{"formula": "CoCr2GeO6", "sg": "R3, no. 146", "xc": "r²SCAN+U", "electrons per atom (filled shells, Co 3d)": 7.2, "band centre from the valence band top (filled shells, Co 3d) [eV]": -2.59, "electrons per atom (filled shells, Cr 3d)": 4.1, "band centre from the valence band top (filled shells, Cr 3d) [eV]": -2.25, "electrons per atom (filled shells, Ge 4s)": 0.6, "band centre from the valence band top (filled shells, Ge 4s) [eV]": -8.11}